First-principles data

* HfNbCN (P3m1): DFT (PBE) cell volume V (4 atoms) 47.64 Å³
* BaSmTcN4 (P21/m): DFT (r2SCAN) cell volume V 248.8 Å³, number of atoms in the cell 14, volume per atom 17.77 Å³
* ZnGeN2 (R3m): DFT (PBEsol) cell volume V (hexagonal axes) 138.6 Å³, number of formula units Z 3, volume per atom 11.55 Å³
* ZrCu (P4/nmm): MACE-MPA-0 (machine-learned potential) cell volume V 70.24 Å³, number of formula units Z 2
* wurtzite CdSe (P63mc): DFT (PBEsol) cell volume V 112.1 Å³, number of atoms in the cell 4
* Cu2MnSiS3Se (Cm): optPBE-vdW cell volume V (Z = 2) 315.8 Å³, volume per atom 19.73 Å³
* Mg6O5(O2) (P4/mmm): DFT (r2SCAN) cell volume V 124.8 Å³, number of atoms in the cell 13, volume per atom 9.600 Å³
* LiLa2AuO2Te2 (P-4m2): SevenNet-0 (machine-learned potential) cell volume V (8 atoms) 178.8 Å³
* ZrSiS (P4/nmm): DFT (r2SCAN) cell volume V (6 atoms) 102.5 Å³
* In6Si5 (R-3c): DFT (r2SCAN) cell volume V (hexagonal axes) 1579 Å³, number of formula units Z 6
* perovskite YbCoO3: DFT (PBEsol) cell volume V (Z = 4) 194.3 Å³, volume per atom 9.716 Å³
* HfMoSe4 (Pm): r²SCAN+rVV10 cell volume V 134.2 Å³, number of atoms in the cell 6, volume per atom 22.37 Å³